Calculations on Au on GaAs(110) with r²SCAN yield an interface energy of 0.662 J m-2.